SrTiCu in I4/mmm by r2SCAN meta-GGA → total spin moment per formula unit 0.16 μB
AgBiSnSe3 in C2/m by r2SCAN meta-GGA → net moment per formula unit 0.00 μB
NbRuSb in F-43m by HSE06+D3 → magnetic moment 0.00 μB/formula unit
Mg2GeO4 in Fd-3m by r2SCAN meta-GGA → total spin moment 0.00 μB per formula unit